DFT results

When CoAgAl (space group I4mm) is calculated with MACE-MPA-0 (machine-learned potential), the unit cell volume is 84.31 Å³, the number of atoms in the cell is 6 and the volume per atom is 14.05 Å³.

We ran rev-vdW-DF2 on GeS2 (space group Pa-3) and found that its cell volume is 218.2 Å³ and its number of atoms in the cell is 12.

We ran r2SCAN meta-GGA on AgPaV2O8 (space group P-3m1, No. 164) and found that its unit-cell volume (12 atoms) is 191.9 Å³.

We ran r2SCAN meta-GGA on Rb2MgBeF6 (space group Fm-3m) and found that its cell volume is 482.4 Å³ and its number of atoms in the cell is 40.

When SnS (space group P6_3/mmc, No. 194) is calculated with mBEEF, the volume of the unit cell is 100.7 Å³ and the number of atoms in the cell is 4.

When Cu2NiTeO6 (space group I2_12_12_1, No. 24) is calculated with r2SCAN+U, the conventional cell volume is 871.2 Å³ and the number of atoms in the cell is 80.

We ran PET-OMat-S (machine-learned potential) on MgPb2SSe2 (space group P-3m1, No. 164) and found that its cell volume (Z = 1) is 155.7 Å³ and its volume per atom is 25.94 Å³.

We ran r2SCAN meta-GGA on Ho2MgSi2 (space group P4/mbm) and found that its unit-cell volume (10 atoms) is 212.4 Å³ and its volume per atom is 21.24 Å³.

We ran PET-MAD-S 1.6 (machine-learned potential) on PbZnSSe (space group Pmm2, No. 25) and found that its unit cell volume (4 atoms) is 113.1 Å³.

When TiMn2Ga5 (space group I4/mmm, No. 139) is calculated with r2SCAN meta-GGA, the conventional cell volume is 233.9 Å³ and the number of atoms in the cell is 16.

We ran r2SCAN meta-GGA on hcp Ru (space group P63/mmc) and found that its volume of the unit cell is 27.09 Å³, its number of atoms in the cell is 2 and its volume per atom is 13.55 Å³.

We ran MACE-MPA-0 (machine-learned potential) on ScNi5 (space group Cmmm) and found that its unit cell volume (12 atoms) is 155.2 Å³ and its volume per atom is 12.93 Å³.

When TaRu2In (space group Fm-3m, No. 225) is calculated with r2SCAN meta-GGA, the volume of the conventional unit cell is 253.5 Å³, the number of formula units Z is 4 and the volume per atom is 15.85 Å³.

When Ba2LaTaO6 (space group I4/m, No. 87) is calculated with PET-MAD-S 1.6 (machine-learned potential), the conventional cell volume is 322.8 Å³ and the number of atoms in the cell is 20.

When Ba2Ge5S12 (space group P1) is calculated with HSEsol, the unit cell volume (Z = 1) is 453.5 Å³.

When NaYF4 (space group R-3m, No. 166) is calculated with PET-MAD-S 1.6 (machine-learned potential), the conventional cell volume (hexagonal axes) is 248.4 Å³ and the number of atoms in the cell is 18.